First-principles data

According to LDA, Ag$_{2}$GeHgSe$_{2}$Te$_{2}$ in P1 (remark: doubtful: it includes the strain energy of another functional's geometry) has a total energy with respect to the Fmm2-ordered phase of 43.81 meV per atom.